Computed values

compound & symmetry & functional & result \\
\hline
Si$_4$C$_3$Ge & P3m1 & rev-vdW-DF2 & cell volume V (Z = 1) 107.0 Å³ \\
TiNiSi4 & Amm2 & DFT (PBE) & volume of the conventional unit cell (Z = 2) 162.4 Å³ \\
YIn$_3$Te$_4$ & R$\bar{3}$m & r2SCAN+rVV10 & unit cell volume (hexagonal axes) 759.1 Å³; number of atoms in the cell 24 \\
Ti$_2$GeO$_6$ & P4$_2$/mnm & DFT (r2SCAN) & unit cell volume 181.1 Å³; number of atoms in the cell 18; volume per atom 10.06 Å³ \\
Y2AlN3 & Immm & PET-OMat-S (machine-learned potential) & unit cell volume 154.4 Å³; number of formula units Z 2; volume per atom 12.87 Å³ \\
Sn$_2$STe & Pmmn & DFT (PBEsol) & volume of the conventional unit cell 218.9 Å³; number of atoms in the cell 8 \\
V7Re & I4/mmm & PET-OMat-S (machine-learned potential) & unit cell volume 217.0 Å³; number of formula units Z 2; volume per atom 13.56 Å³ \\
SbPOCl8 & Pnma & rVV10 & unit-cell volume 1137 Å³; number of atoms in the cell 44; volume per atom 25.85 Å³ \\
CaRuSi & P4/nmm & DFT (r2SCAN) & volume of the unit cell (6 atoms) 120.1 Å³ \\
Ca$_3$TeO$_6$ & R$\bar{3}$ & DFT (r2SCAN) & unit cell volume (hexagonal axes) 398.1 Å³; number of atoms in the cell 30 \\
Zn2YSi2 & P4/mmm & hybrid DFT (HSE06) & unit cell volume 88.14 Å³; number of formula units Z 1 \\
Ba9Te2Se & C2/m & MACE-MPA-0 (machine-learned potential) & unit-cell volume 1348 Å³; number of formula units Z 2; volume per atom 56.19 Å³ \\
ZnGa$_2$P$_4$H$_4$ & I$\bar{4}$ & HSEsol & unit cell volume (Z = 2) 352.2 Å³ \\
K$_6$Au$_2$IBr$_3$ & C2 & r2SCAN+D4 & unit cell volume (24 atoms) 895.9 Å³; volume per atom 37.33 Å³ \\
Fe$_8$Si$_3$O$_{16}$ & P1 & r2SCAN+U & cell volume (27 atoms) 290.8 Å³ \\
GeSb$_4$Se$_7$ & P$\bar{3}$m1 & HSE06+D3 & unit cell volume (12 atoms) 296.4 Å³ \\
Hf$_2$ZrN & Cmmm & r2SCAN+rVV10 & volume of the unit cell 139.9 Å³; number of formula units Z 2 \\
CaBi3O4Br3 & I4mm & r2SCAN+rVV10 & unit cell volume (22 atoms) 438.5 Å³; volume per atom 19.93 Å³ \\
Hf3TaS6TeSe & Cm & optB88-vdW & volume of the unit cell 559.2 Å³; number of atoms in the cell 24; volume per atom 23.30 Å³ \\
Ti$_2$CrN$_3$ & I4/mmm & MACE-MPA-0 (machine-learned potential) & volume of the unit cell (Z = 2) 110.0 Å³ \\
Ca$_6$AsNSb$_2$ & Fm$\bar{3}$m & MACE-MPA-0 (machine-learned potential) & conventional cell volume (Z = 4) 1090 Å³; volume per atom 27.24 Å³ \\
Ag$_2$AsSe$_3$ & Imm2 & DFT (PBEsol) & cell volume V (12 atoms) 299.2 Å³ \\
MgLi2SiS4 & I-42m & DFT-LDA & unit cell volume (Z = 2) 306.2 Å³; volume per atom 19.14 Å³ \\
NbF$_5$ & C2/m & optB88-vdW & cell volume 674.9 Å³; number of atoms in the cell 48 \\